## Heusler SnHfNi2
PBEsol + SOC results
ħω_p: 4.1 eV
r.m.s. band velocity at the Fermi level: 0.45 ×10⁶ m/s
ω_log: 9.8 meV
root-mean-square phonon energy ħω_2 weighted by electron–phonon coupling: 12 meV
electron-phonon coupling constant λ times mean square phonon energy: 76 meV²
λ-weighted median phonon energy: 9.1 meV